First-principles data

crystal; symmetry; case; functional; remark; result
chalcopyrite AlAgS2; -; S vacancy defect (v_S); r2SCAN with HSE06 band edges; -; emission FWHM at 300 K for hole capture in charge state -1 0.36 eV
garnet-type In2Ca3Si3O12; -; Li dopant on a Ca site (Li_Ca); r2SCAN with HSE06 band edges; further charges may be stable; emission bandwidth at 300 K for electron capture by a center of charge 0 0.76 eV
Mg3TeO6; R-3; interstitial O (O_i); r2SCAN with HSE06 band edges; -; emission FWHM at 300 K for hole capture in charge state -2 0.66 eV
TaYSr2O6; P2_1/c; La dopant on a Sr site (La_Sr); r2SCAN with HSE06 band edges; further charges may be stable; emission FWHM at 300 K for hole capture in charge state 0 0.65 eV
Sr3B6O11F2; P2_1; interstitial O (O_i); r2SCAN with HSE06 band edges; -; emission bandwidth at 300 K for electron capture by a center of charge -1 0.96 eV
2H-AlCuO2; P6_3/mmc; Cr dopant on a Cu site (Cr_Cu); r2SCAN with HSE06 band edges; -; emission bandwidth at 300 K for electron capture by a center of charge +1 0.37 eV
2H-WS2; P6_3/mmc; Sn dopant on a S site (Sn_S); r2SCAN+rVV10 with HSE06 band edges; -; emission bandwidth at 300 K for electron capture by a center of charge 0 0.22 eV
orthorhombic Ta2Bi2CaO9; -; antisite Bi on the Ta sublattice (Bi_Ta); r2SCAN with HSE06 band edges; -; emission bandwidth at 300 K for electron capture by a center of charge -1 0.64 eV
CaTi2O5; Pbam; Al on Ti's site, site 4e at 0 0 0.24; r2SCAN with HSE06 band edges; further charges may be stable; emission bandwidth at 300 K for electron capture by a center of charge 0 0.71 eV
Ba2GeAs2; P21/c; O on As's site, site 4e at 0.24 0.6 0.66; r2SCAN+rVV10 with HSE06 band edges; -; emission FWHM at 300 K for hole capture in charge state 0 0.27 eV
wurtzite GaN; P6_3mc; C dopant on a N site (C_N); r2SCAN with HSE06 band edges; -; emission bandwidth at 300 K for electron capture by a center of charge 0 0.38 eV
HfZrO4; P-1; Co on Hf's site; HSE06 hybrid DFT; further charges may be stable; emission bandwidth at 300 K for electron capture by a center of charge -1 0.68 eV
Y2SrO4; Pnma; O vacancy defect (v_O), on the 4c site with fractional coordinates (0.49, 0.25, 0.28); DD-RSH-CAM; further charges may be stable; emission FWHM at 300 K for hole capture in charge state +1 0.64 eV
CaZnO2; Pna21; Li on Ca's site; r2SCAN with HSE06 band edges; further charges may be stable; emission bandwidth at 300 K for electron capture by a center of charge 0 0.52 eV
Sr2CaO3; P-3m1; Fe on Ca's site; r2SCAN with HSE06 band edges; -; emission FWHM at 300 K for hole capture in charge state 0 0.63 eV
monoclinic Ga2O3; -; interstitial O (O_i); r2SCAN with HSE06 band edges; -; emission bandwidth at 300 K for electron capture by a center of charge +1 0.78 eV
InBa2O3F; P4/nmm; antisite O on the F sublattice (O_F); r2SCAN with HSE06 band edges; further charges may be stable; emission bandwidth at 300 K for electron capture by a center of charge 0 0.59 eV
Na2HfSi2O7; P-1; N on O's site, site 2i at 0.22 0.61 0.83; r2SCAN with HSE06 band edges; further charges may be stable; emission bandwidth at 300 K for electron capture by a center of charge 0 0.85 eV
Cs3AsS4; Pnma; Ho dopant on a Cs site (Ho_Cs), 8d site (0.04, 0.54, 0.3); r2SCAN+rVV10 with HSE06 band edges; further charges may be stable; emission FWHM at 300 K for hole capture in charge state +1 0.56 eV
NASICON-type NaHf2As3O12; -; H at an interstitial site (H_i); r2SCAN with HSE06 band edges; -; emission FWHM at 300 K for hole capture in charge state -1 0.79 eV
VBiCa2O6; Cmc2_1; antisite Bi on the Ca sublattice (Bi_Ca); r2SCAN with HSE06 band edges; -; emission FWHM at 300 K for hole capture in charge state 0 0.66 eV
Sn2BaO3; C2/c; O vacancy defect (v_O), atomic position 4e: 0, 0.63, 0.25; r2SCAN with HSE06 band edges; further charges may be stable; emission bandwidth at 300 K for electron capture by a center of charge +1 0.38 eV
Si2Se3S; Cm; N on S's site; r2SCAN+rVV10 with HSE06 band edges; further charges may be stable; emission bandwidth at 300 K for electron capture by a center of charge 0 0.51 eV
Hf3O3N2; Cm; C dopant on a N site (C_N), at (0.56, 0, 0.36), Wyckoff 2a; r2SCAN with HSE06 band edges; further charges may be stable; emission bandwidth at 300 K for electron capture by a center of charge 0 0.54 eV